Ga4SeS3 (P3m1, trigonal) / PET-OMat-S+D3(BJ) (machine-learned potential) / unit cell volume 177.8 Å³ / number of formula units Z 1
Rh2Ir3Pt3 (C222, orthorhombic) / r2SCAN+SOC / unit cell volume (16 atoms) 231.5 Å³ / volume per atom 14.47 Å³
MnGaSnO5 (Pnnm, orthorhombic) / r2SCAN+U / unit cell volume 450.2 Å³ / number of atoms in the cell 32
LuKO2 (R-3m, rhombohedral) / MACE-MPA-0 (machine-learned potential) / conventional cell volume (hexagonal axes) 213.7 Å³ / number of formula units Z 3
CaCdGe (P-62m, hexagonal) / DFT (r2SCAN) / volume of the conventional unit cell (9 atoms) 206.6 Å³
RbK2TeH (P4/mmm) / MACE-MPA-0 (machine-learned potential) / volume of the unit cell 160.3 Å³ / number of atoms in the cell 5
Cs2PaF7 (C2/c, monoclinic) / DFT (r2SCAN) / conventional cell volume (Z = 4) 738.0 Å³
CuPt-ordered In2AsSb (R3m) / PET-MAD-S 1.6 (machine-learned potential) / unit-cell volume (hexagonal axes) 379.0 Å³ / number of formula units Z 3
TiZnB (P-3m1, trigonal) / r2SCAN+rVV10 / conventional cell volume (Z = 2) 73.78 Å³
Ta3Ge4Si2 (C2) / SevenNet-l3i5 (machine-learned potential) / cell volume 286.0 Å³ / number of formula units Z 2
InAl3N3As (Cm) / WC / conventional cell volume 264.9 Å³ / number of atoms in the cell 16
ordered Cd0.5Mg0.5Se (P3m1, trigonal) / DFT-PBEsol / unit cell volume (16 atoms) 435.2 Å³
La4AuIn12 (Im-3m) / DFT (r2SCAN) / unit-cell volume 898.3 Å³ / number of formula units Z 2
BiH3 (Ama2, orthorhombic) / PBEsol+D3(BJ) / unit cell volume (16 atoms) 242.8 Å³
AuInSn (P4_2/mmc, tetragonal) / DFT (r2SCAN) / conventional cell volume 146.8 Å³ / number of formula units Z 2
La2Si2Te (R-3m, rhombohedral) / DFT (r2SCAN) / conventional cell volume (hexagonal axes, 15 atoms) 398.9 Å³
Ni3Mn2W(PO4)6 (P1) / r2SCAN+U / volume of the conventional unit cell 439.6 Å³ / number of atoms in the cell 36
KSi2O4Cl (R-3m) / r2SCAN+rVV10 / unit cell volume (hexagonal axes, Z = 6) 959.0 Å³
AgAuS (Pbcm, orthorhombic) / DFT-PBEsol / volume of the unit cell 257.6 Å³ / number of atoms in the cell 12
L12-ordered Au3Cu / PET-MAD-S 1.6 (machine-learned potential) / cell volume 65.03 Å³ / number of formula units Z 1
MgMnI4 (C2/m, monoclinic) / r2SCAN+U+rVV10 / cell volume 409.3 Å³ / number of atoms in the cell 12 / volume per atom 34.11 Å³
KReO3 (Cmmm) / DFT (r2SCAN) / conventional cell volume (20 atoms) 254.0 Å³ / volume per atom 12.70 Å³
Cu2MgIn2S5 (C2221) / hybrid DFT (HSE06) / volume of the unit cell (40 atoms) 871.2 Å³
c-boron nitride / AM05 / cell volume (Z = 4) 46.80 Å³ / volume per atom 5.850 Å³